First-principles data

formula, theory, specific interfacial energy [J m-2]
Cd2SeTe (001) with a NiGa overlayer, r²SCAN, 1.05
"Si (001) with a HfSi2 overlayer, with interfacial Te", r²SCAN, 1.11